r2SCAN predicts that Pd9Sn2Sb [P4/mmm] has a DOS(E_F) of 0.30 per eV per atom.
r2SCAN gives Cu₂MnAlSe₄ [#82] a DOS(E_F) of 0.40 per eV per atom.
r2SCAN predicts that La6Ru3Ag [P21/m] has a DOS(E_F) of 0.66 per eV per atom.
r2SCAN predicts that Fe3GaGe2 [P6/mmm] has a DOS(E_F) of 0.30 per eV per atom.
r2SCAN predicts that La₃PtGe₃ [#12] has a DOS(E_F) of 0.32 per eV per atom.
r2SCAN gives ScMg₃Pt₁₂ [#123] a DOS(E_F) of 0.85 per eV per atom.
r2SCAN predicts that LaV₄Fe₈ [#139] has a DOS(E_F) of 0.46 per eV per atom.
r2SCAN predicts that Y₂CoCuC [#123] has a DOS(E_F) of 0.42 per eV per atom.
r2SCAN predicts that Zr₃RhIrAuZn₃ [#174] has a DOS(E_F) of 0.55 per eV per atom.
r2SCAN+rVV10 gives RuSb2Te [Immm] a DOS(E_F) of 0.058 per eV per atom.
r2SCAN+rVV10 gives AgMnP₂Se₆ [#5] a DOS(E_F) of 0.39 per eV per atom.
r2SCAN predicts that HfIrPd₂ [#123] has a DOS(E_F) of 0.72 per eV per atom.
r2SCAN predicts that Pd₃Bi₂As₂ [#14] has a DOS(E_F) of 0.50 per eV per atom.
r2SCAN predicts that UNi5Si3 [Pnma] has a DOS(E_F) of 0.67 per eV per atom.
r2SCAN predicts that Ca₃Y₂Sb₃O₁₄ [#12] has a DOS(E_F) of 0.22 per eV per atom.
r2SCAN predicts that La8Rh3IrAu4 [R-3m] has a DOS(E_F) of 0.47 per eV per atom.